DFT results

Hg2MgSSe2 in P1 by r²SCAN → unit-cell volume (Z = 1) 162.9 Å³
Zn3RuCd2 in R-3m by r²SCAN → unit-cell volume (hexagonal axes, Z = 3) 289.2 Å³
V3Zn in Cmmm by r²SCAN → unit-cell volume (Z = 2) 107.1 Å³
CuAgCa2P2 in P-6m2 by vdW-DF2 → unit-cell volume 128.4 Å³, number of atoms in the cell 6